Computed values

r2SCAN+rVV10 run on K2NaCl3 (space group P-3m1) finished: shear modulus = 12 GPa, Young's modulus = 31 GPa